1. SrSi<sub>2</sub> (strontium disilicide) in I4/mmm: r2SCAN volume of the unit cell 175.1 Å³, number of formula units Z 2, volume per atom 29.18 Å³